r2SCAN predicts that the Cu5Zn8 intermetallic has a volume change on formation from the elements of -3.48 %, a formation enthalpy of -156.0 kJ/mol, an energy with respect to the most stable combination of other phases of -51.7 kJ/mol, a modulus of elasticity in tension of 192.000 GPa, a B of 125.7 GPa and a rigidity modulus of 77.1 GPa.
r2SCAN gives Ag3In with Ni on 5 of 15 Ag sites and Sb on 2 of 5 In sites (remark: it fails the test of stability) a volume change on formation from the elements of -9.48 %, a formation enthalpy of 0.0418 eV/atom and an energy with respect to the most stable combination of other phases of 0.16 eV/atom.
r2SCAN gives Cu6Sn5 in which Ni and Zn respectively replace 4 of 12 Cu and 5 of 10 Sn atoms (remark: it fails the test of stability) a volume change on formation from the elements of -0.57 %, a formation enthalpy of -0.0587 eV/atom and an energy with respect to the most stable combination of other phases of 0.0943 eV/atom.
r2SCAN gives Ag3Sn with Pt on 4 of 18 Ag sites and Bi on 1 of 6 Sn sites (remark: it fails the test of stability) a volume change on formation from the elements of -6.66 %, a formation enthalpy of -0.110 eV/atom and an energy with respect to the most stable combination of other phases of 0.12 eV/atom.
r2SCAN predicts that Pd3Bi with 5/24 of the Pd sublattice occupied by Fe (remark: it fails the test of stability) has a volume change on formation from the elements of -14.0 %, a formation enthalpy of -0.123 eV/atom and an energy with respect to the most stable combination of other phases of 0.10 eV/atom.
r2SCAN gives PtAl in which Pd and Ga respectively replace 4 of 12 Pt and 5 of 12 Al atoms a volume change on formation from the elements of -10.0 %, a formation enthalpy of -0.915 eV/atom and an energy with respect to the most stable combination of other phases of 0.0097 eV/atom.
r2SCAN predicts that Ni2Al3 with 1/12 of the Al sublattice occupied by In has a volume change on formation from the elements of -2.98 %, a formation enthalpy of -0.594 eV/atom and an energy with respect to the most stable combination of other phases of 0.024 eV/atom.
r2SCAN predicts that the Pd8Al21 intermetallic has a volume change on formation from the elements of -0.810 %, a formation enthalpy of -1569 kJ/mol, an energy with respect to the most stable combination of other phases of -5.5 kJ/mol, a modulus of elasticity in tension of 154 GPa, a B of 125 GPa and a rigidity modulus of 59 GPa.
r2SCAN predicts that Cu10Sn3 with 10/20 of the Cu sublattice occupied by Pt (remark: it fails the test of stability) has a volume change on formation from the elements of -7.73 %, a formation enthalpy of -0.285 eV/atom and an energy with respect to the most stable combination of other phases of 0.11 eV/atom.
r2SCAN predicts that Cu5Sn4 has a volume change on formation from the elements of -6.04 %, a formation enthalpy of -25.38 kJ/mol, an energy with respect to the most stable combination of other phases of 14.4 kJ/mol, a modulus of elasticity in tension of 112 GPa, a B of 95 GPa and a rigidity modulus of 43 GPa.
r2SCAN predicts that Ag3Sn in which Ni and Bi respectively replace 4 of 18 Ag and 1 of 6 Sn atoms (remark: it fails the test of stability) has a volume change on formation from the elements of -7.68 %, a formation enthalpy of 0.0246 eV/atom and an energy with respect to the most stable combination of other phases of 0.11 eV/atom.
r2SCAN gives Ag3Sn with Al on 1 of 6 Sn sites a volume change on formation from the elements of -4.66 %, a formation enthalpy of -0.0120 eV/atom and an energy with respect to the most stable combination of other phases of 0.0010 eV/atom.
r2SCAN gives the Pd2Sn intermetallic a volume change on formation from the elements of -12.2 %, a formation enthalpy of -167.4 kJ/mol, an energy with respect to the most stable combination of other phases of -7.5 kJ/mol, a modulus of elasticity in tension of 68.7 GPa, a B of 144 GPa and a rigidity modulus of 24 GPa.